Calculated properties

| compound | symmetry | case | functional | remark | result |
|---|---|---|---|---|---|
| PtNi5 | P4/mmm | (110) surface, 10.9 Å film | DFT-PBEsol | - | average DOS within approximately ±0.2 eV of the Fermi level 1.598 states/eV per atom; degree of spin polarisation around EF -75.39 %; maximum site-projected spin moment 0.782 μ_B |
| nickel orthosilicate (100) | Fd-3m | - | r2SCAN+U | may be polar | E_surf 2.39 J/m^2 |
| hafnium on zinc selenide (001) | - | - | r2SCAN with HSE06 band edges | this method failed a lab check: a barrier's change between two contacts on one III–V crystal; this method failed a lab check: a barrier's change between two nitrides or other such compounds on Si or Ge | electron Schottky barrier 1.02 eV; hole Schottky barrier 1.27 eV |
| VSn2 | - | (0001) film, about 7 Å thick | DFT-PBEsol | - | net magnetization 0.67 μ_B/atom |